Simulation summary

cubic PtTaSi (F4̄3m, no. 216); WC; N(E) within ~0.2 eV of E_F: 1.217 states/eV per atom; ⟨v_F⟩: 2.635 10⁵ m/s
orthorhombic FeBa₂S₃ (Pnma, no. 62); r2SCAN+rVV10; 1D u_rms(Ba) at 298 K: 0.098 Å; 1D u_rms(Fe) at 298 K: 0.099 Å; 1D u_rms(S) at 298 K: 0.099 Å
CaLa2In (P4/mmm); r²SCAN; reflectance at 450 nm: 53 %; reflectance at 550 nm: 58 %; reflectance at 633 nm: 56 %; reflectance at 650 nm: 58 %
monoclinic RhSbSe₄ (C2/m, no. 12); r2SCAN+rVV10; maximum phonon wavenumber: 262 cm⁻¹; highest long-wavelength LO phonon frequency ω_LO: 262 cm⁻¹; average phonon wavenumber: 162 cm⁻¹; Debye temperature from the mean lattice vibrational frequency: 311 K; max. phononic bandgap width: 0 cm⁻¹; zero-point energy (ZPE): 30.2 meV atom⁻¹
monoclinic Ti₁₂MgPb₇O₃₂ (Cm, no. 8); HSE06+D3; formation energy: -2.6 eV/atom
tetragonal AlB₂N₂P (I4̄m2, no. 119); sX-LDA; calculated E_gap: 1.7 eV
triclinic Cr₂Ti₃NbP₆O₂₄ (P1, no. 1); r2SCAN+U; G-modulus: 50.1 GPa; E-modulus: 133 GPa; negative ratio of transverse to axial strain: 0.33; mass per unit volume: 3.30 g cm⁻³; bulk modulus of elasticity: 126 GPa; universal anisotropy: 0.22
CaAg2SnS4 (I-42m); vdW-DF2 (remark: doubtful: it includes the strain energy of another functional's geometry); formation energy: -0.8 eV/atom
orthorhombic Rh₃Ni₂Ca₂B₄ (Fmmm, no. 69); r²SCAN; CIELAB lightness: 76; redness (a*): -2; b* (CIELAB color): 8; CIELAB chroma: 8
Cs3PuF7 (Cm); r²SCAN; magnetic moment: 0.4 μ_B/atom
dolomite-type SrMgC₂O₆, T/K = 300; r²SCAN; phonon frequency below which 50% of the heat is carried: 62 cm⁻¹; phonon frequency below which 90% of the heat is carried: 227 cm⁻¹
BaPbO2 (C2/c); r²SCAN; energy separation between the highest and second-highest valence bands at the VBM k-point: 0.54 eV
tetragonal InPr₂Ge₂ (P4/mbm, no. 127); r²SCAN; CIELAB lightness: 78; redness (a*): 2; b* (CIELAB color): 1; CIELAB chroma: 2
rhombohedral In₂CaAs₂ (R3̄m, no. 166); HSE06 + SOC; undoped a-axis Seebeck coefficient at 300 K: -642 μV/K; undoped a-axis Seebeck coefficient at 600 K: -357 μV/K; undoped a-axis Seebeck coefficient at 900 K: -263 μV/K; Seebeck tensor component S_cc at 900 K without doping: 91 μV/K
rhombohedral Al₈BC₅ (R3̄m, no. 166); r²SCAN; width of the hyperbolic frequency range: 0.22 eV; ⟨ε_2^inter⟩ (800–2500 nm): 7.7
ZrNiAl-type AlPdEr; r²SCAN; width of the hyperbolic frequency range: 0.00 eV; ⟨ε_2^inter⟩ (800–2500 nm): 31
half-Heusler PtMgSb; HSE; N(E) within ~0.4 eV of E_F: 0.326 states/eV per atom
cubic RhCaKH₆ (F4̄3m, no. 216); r²SCAN; V_zz(K): 0.00 ×10²¹ V/m²; V_zz(Ca): 0.00 ×10²¹ V/m²; V_zz(Rh): 0.00 ×10²¹ V/m²; V_zz(H): 0.98 ×10²¹ V/m²; H quadrupolar asymmetry parameter η_Q: 0.03; size of the H NMR quadrupolar coupling C_Q: 0.068 MHz
Ba2NbF8 (Cm); r2SCAN shifted to the HSE06 gap; long-wavelength refractive index: 1.58; ε_inf: 2.51; 589 nm refractive index: 1.60; static electronic birefringence: 0.012; Δn at 589 nm: 0.016; direct absorption edge (α = 1 μm⁻¹): 3.76 eV
hexagonal ZnLi₂Si (P6₃/mmc, no. 194), (0001) surface plane, film thickness 4.1 Å; rVV10; specific surface energy: 0.5 J m-2
Mn2(SO4)3 (R-3); r2SCAN+U; number of electrons in occupied 3d states per Mn atom: 5.0; manganese 3d band centre (filled states only, valence band top at zero): -3.28 eV; number of electrons in occupied 3p states per S atom: 1.2; sulfur 3p band centre (filled states only, valence band top at zero): -7.09 eV; number of electrons in occupied 2p states per O atom: 4.9; oxygen 2p band centre (filled states only, valence band top at zero): -3.91 eV
triclinic BiMnB₂O₆ (P1̄, no. 2); r2SCAN+U; elastic stiffness constant C11: 325 GPa; elastic stiffness constant C12: 121 GPa; elastic stiffness constant C13: 107 GPa; elastic stiffness constant C22: 253 GPa; elastic stiffness constant C23: 101 GPa; elastic stiffness constant C33: 164 GPa
MgCd2O3 (Cmc21); HSE; mean atomic volume: 15 Å3/atom
AgGaGeS4 (P1); r²SCAN; bulk modulus divided by modulus of rigidity: 2.06; compressional wave velocity: 3.81 km s⁻¹; transverse acoustic velocity: 2.07 km s⁻¹; mean sound velocity v_m: 2.31 km s⁻¹; characteristic Debye temperature Θ: 242 K; minimum phonon thermal conductivity: 0.55 W/mK
BaSrLa4Ca2O10 (I422); r²SCAN; mass per unit volume: 5.711 g cm⁻³; ⟨d_NN⟩: 2.310 Å; cell length a: 6.925 Å; lattice parameter c: 12.38 Å; mean distance between the calcium site and the 4 closest atoms: 2.160 Å
Rb2SnTeS2 (C2/m); r2SCAN + SOC; electronic band gap at the r2SCAN+SOC level: 1.94 eV
Ag2InGaS4 (I-4); r²SCAN; calculated E_gap: 1.2 eV
tetragonal C₄H₂P₂OCl₄ (P4̄2₁m, no. 113); r2SCAN+rVV10; m* of holes parallel to the (001) plane: 11 m_e
tetragonal LuSi₂NbO₈ (I4̄, no. 82), point defect Ge_{Si} (site 2 of 2), 1/8 substitution; DSH; calculated widest band gap in the vicinity of the Fermi level: 5.306 eV; calculated highest occupied to lowest unoccupied eigenvalue gap: 5.306 eV
triclinic W₂La₂O₉, point defect Hᵢ, Δμ at the growth limit of lowest defect ΔH_f; r2SCAN with HSE06 band edges; defect formation energy at mid-gap: -0.31 eV
tetragonal Mg₅Te₄S (I4̄m2, no. 119), temperature: 300; Boltzmann equation in the hybrid HSE06; average lattice thermal conductivity at 300 K from the Boltzmann transport equation (HSE06): 8.13 W/mK; lattice contribution to the thermal conductivity at 300 K, minimized over direction (Boltzmann equation, HSE06 hybrid functional): 6.15 W/mK; ratio of κ_L along the most conductive direction to that along the least conductive at 300 K (Boltzmann transport, HSE06): 1.48; phonon ⟨Γ/ω⟩ at 300 K (HSE06, BTE): 0.90 %
trigonal Ni₂Co (P3̄m1, no. 164); EAM (force field); elastic tensor component C44: 67.43 GPa; Voigt-Reuss-Hill Poisson ratio ν_VRH: 0.310; longitudinal acoustic velocity (polycrystalline average): 5.649 km s⁻¹; isotropic aggregate V_S: 2.963 km s⁻¹; Debye temperature (elastic): 443.8 K